[r²SCAN] BaHfWO6 (P-1): unit cell volume (72 atoms) = 1050 Å³
[MEAM (force field)] Co5Ni (P-62m): volume of the unit cell = 66.24 Å³, number of atoms in the cell = 6
[r²SCAN] Pd8In (I4/mmm): unit cell volume (18 atoms) = 276.3 Å³
[r²SCAN] Ca3SiSe5 (Pbcm): volume of the unit cell (36 atoms) = 996.8 Å³
[AM05] Fe2Ga2Ge (P-3m1) (remark: not the ground state): volume of the unit cell (5 atoms) = 68.18 Å³
[rev-vdW-DF2] PbGeS3 (P-31m): unit cell volume = 242.2 Å³, number of formula units Z = 2
[EAM (force field)] Ti2CuAl3 (Cm): cell volume V (12 atoms) = 195.3 Å³
[r²SCAN] beta-trimagnesium diarsenide: cell volume = 105.9 Å³, number of formula units Z = 1
[PBEsol] Pt4CoNiCu8 (P2/m): volume of the unit cell = 175.7 Å³, number of formula units Z = 1
[PET-OMAD-S (machine-learned potential)] IrGe (Pnma): unit cell volume (Z = 4) = 123.0 Å³
[r²SCAN+U] BeAlVO4 (Cmcm): volume of the unit cell = 256.5 Å³, number of atoms in the cell = 28
[PET-OMAD-S (machine-learned potential)] AlB2-type scandium diboride: unit cell volume = 29.48 Å³, number of atoms in the cell = 3, volume per atom = 9.828 Å³
[r²SCAN] Sc4NbOs4Rh (P4/m): volume of the conventional unit cell = 163.5 Å³, number of formula units Z = 1
[r²SCAN] Ga3PAs2 (I-4m2): unit cell volume (12 atoms) = 265.0 Å³, volume per atom = 22.08 Å³
[r²SCAN+rVV10] Nb5Sb2Te2 (C2/m): unit cell volume (Z = 2) = 388.4 Å³
[r²SCAN] Ba2SnO3 (Pnma): unit-cell volume (24 atoms) = 507.6 Å³, volume per atom = 21.15 Å³
[r²SCAN] TcPt3 (R-3m): cell volume V (hexagonal axes, Z = 6) = 359.5 Å³
[r²SCAN+rVV10] KNbOI4 (C2): unit-cell volume (14 atoms) = 459.8 Å³
[r²SCAN+rVV10] Rb3AsTe3 (C2/c): unit-cell volume (Z = 8) = 2242 Å³, volume per atom = 40.04 Å³
[RPBE] ScAlN2 (P3m1): cell volume = 51.06 Å³, number of formula units Z = 1
[PBE] MgFeO3 (R-3): unit-cell volume (hexagonal axes) = 291.4 Å³, number of formula units Z = 6, volume per atom = 9.714 Å³
[r²SCAN+rVV10] TlPbPO4 (P2_1/m): unit cell volume (Z = 2) = 249.2 Å³
[PBEsol] HfZrMo4 (F-43m): cell volume = 424.3 Å³, number of atoms in the cell = 24
[PET-OMat-S (machine-learned potential)] HfTi3Ge2 (Fmm2): volume of the conventional unit cell (24 atoms) = 413.1 Å³, volume per atom = 17.21 Å³